Computed values

ytterbium orthotantalate (YbTaO₄) (C2/c) by r2SCAN → energy above hull 0.0 meV/atom, cohesive energy 6.92 eV/atom, density 9.74 g/cm³, formation energy with spin-orbit coupling -3.377 eV/atom
SrSb₃O₇ (Pnma) by r2SCAN → net magnetic moment 0.00 μB/atom
C₆H₈N₂O₂S (P1̄) by r²SCAN+rVV10 → mean electron effective mass 3.30 m_e
AuSc₄PSe₂ (P2/m) by r2SCAN → shear modulus 41.3 GPa, Young's modulus 107 GPa, Poisson ratio 0.30, density 5.77 g/cm³, hydrostatic bulk modulus 88.0 GPa, universal anisotropy index 1.2
Ba3SrTe4 (Cmmm) by r²SCAN+rVV10 → elastic constant (C44) 12.6 GPa, elastic constant (C55) 35.9 GPa, elastic constant (C66) 12.7 GPa
cubic scandium sesquioxide, Si_Sc–v_O pair by PBE0 → transition level above valence band (+3/+2) 4.08 eV, transition level above valence band (+2/+1) 4.49 eV, transition level above valence band (+1/-1) 5.15 eV, transition level above valence band (-1/-3) 5.61 eV
tetragonal barium molybdate(VI), C_O by r²SCAN with HSE06 band edges (remark: further charges may be stable) → transition level above valence band (+2/+1) 2.95 eV, transition level below conduction band (+2/+1) 2.64 eV, transition level above valence band (+1/0) 3.46 eV, transition level below conduction band (+1/0) 2.13 eV, transition level above valence band (0/-1) 3.92 eV, transition level below conduction band (0/-1) 1.66 eV
bilayer with Mo₀.₅W₀.₅Te₂ on top of MoTeSe by r²SCAN+rVV10 → binding energy 17.5 meV/Å², spacing 3.68 Å, interface dipole -0.116 eV
Ce₂TlCs₃S₆ (C2/m) by r²SCAN+rVV10 → mean electron effective mass 42.00 m_e
VNbF₆(101) surface (P1̄), terminated by half a layer of F over F by r²SCAN+U → moment within spheres of topmost atoms (Nb) 0.46 μB, moment within spheres of topmost atoms (V) 2.21 μB
Ir₁₅Co₄Fe (P4/mmm) by r2SCAN → mean Bader basin volume (Fe) 8.9 Å³, mean Bader basin volume (Co) 9.2 Å³, mean Bader basin volume (Ir) 15.1 Å³
Cd₂SiTe₄ (I4̄2m) by r²SCAN+D3(BJ)-ATM → lowest optical phonon at the zone centre (negative if imaginary) 43.66 cm⁻¹, mean electronic relative permittivity 7.433, long-wavelength refractive index (mean over directions) 2.726, birefringence (extraordinary less ordinary index) -0.006
La6CoIn2 (C2/m) by r2SCAN → quadrupole coupling size (In) 7.15 MHz, highest NQR line (In) 1.19 MHz
Zn₃Fe₃Ru₂OsTa₃ (Imm2) by HSE06 (remark: doubtful) → volume 14.5 Å³/atom
ZnCdMg₂O₄ (I4̄2m), electrons as charge carriers by HSE06 + spin-orbit coupling → highest power factor over relaxation time (300 K) 2.3 ×10¹⁰ W/(m K² s), highest power factor over relaxation time (600 K) 6.3 ×10¹⁰ W/(m K² s), highest power factor over relaxation time (900 K) 11 ×10¹⁰ W/(m K² s)
V2PdC (R-3m) by r2SCAN → absorption of a small sphere in water (400 to 700 nm) 13 μm²/μm³, absorption of a small sphere in water (700 to 1350 nm) 4.1 μm²/μm³